{"compound": "Mo4AuGeC2", "space_group": "P-6m2, #187", "method": "HSE06", "cell volume (Z = 1) [Å³]": 107.2, "volume per atom [Å³]": 13.40}
{"compound": "MgGaAlSe3Te", "space_group": "P1", "method": "HSE06", "volume of the unit cell (7 atoms) [Å³]": 192.1, "volume per atom [Å³]": 27.44}